First-principles data

Within r2SCAN meta-GGA, AcScTeO6 [P312, no. 149] is found to have a unit cell volume of 132.8 Å³ and a number of atoms in the cell of 9.

Within DFT (PBEsol), WCu7 [I4/mmm, no. 139] is found to have a cell volume (Z = 2) of 191.7 Å³.

Ba3Ga2Ge2 [Immm, no. 71] was studied in HSE06 hybrid DFT, where its unit cell volume equals 439.6 Å³ and its number of formula units Z equals 2.

Y3BiO6 [R-3] was studied in MACE-MPA-0 (machine-learned potential), where its volume of the conventional unit cell (hexagonal axes, Z = 6) equals 961.0 Å³ and its volume per atom equals 16.02 Å³.

Cd2Zn4STe2Se3 [Cm, no. 8] was studied in DFT (PBEsol), where its conventional cell volume equals 612.5 Å³ and its number of formula units Z equals 2.

UB2O6 [C2] was studied in rVV10, where its unit-cell volume (18 atoms) equals 232.9 Å³.

Within r2SCAN meta-GGA, Au5Zn [C2/m, no. 12] is found to have a unit-cell volume (Z = 2) of 204.1 Å³.

Within SevenNet-l3i5+D3(BJ) (machine-learned potential), ThZr3N4I4 [I4mm, no. 107] is found to have a unit cell volume of 549.0 Å³, a number of atoms in the cell of 24 and a volume per atom of 22.88 Å³.

Within EAM (force field), Au2Cu3 [C2/m, no. 12] is found to have a unit-cell volume of 135.1 Å³ and a number of atoms in the cell of 10.

SmCd [Pm-3m, no. 221] was studied in SevenNet-l3i5 (machine-learned potential), where its cell volume equals 55.86 Å³ and its number of formula units Z equals 1.

Ba2SrGa3 [P-1] was studied in r2SCAN meta-GGA, where its unit cell volume equals 452.9 Å³, its number of formula units Z equals 2 and its volume per atom equals 37.74 Å³.

Within r2SCAN meta-GGA, Ba2HfSnO6 [Fm-3m, no. 225] is found to have a unit cell volume of 572.8 Å³ and a number of atoms in the cell of 40.

VMnB2 [Cc, no. 9] was studied in r2SCAN meta-GGA, where its unit cell volume equals 279.0 Å³ and its number of atoms in the cell equals 32.

CuSnAsTe [R3m] was studied in TM, where its cell volume V (hexagonal axes) equals 317.9 Å³, its number of atoms in the cell equals 12 and its volume per atom equals 26.49 Å³.

GeH [P42/mmc, no. 131] was studied in PET-MAD-S 1.6 (machine-learned potential) (remark: doubtful: it relaxed to a cell whose proportions differ from the given one's by over 8%), where its volume of the conventional unit cell equals 47.60 Å³ and its number of atoms in the cell equals 4.

Within PET-MAD-S 1.6 (machine-learned potential), In4Al2PSb5 [P3m1, no. 156] is found to have a volume of the unit cell of 377.4 Å³ and a number of formula units Z of 1.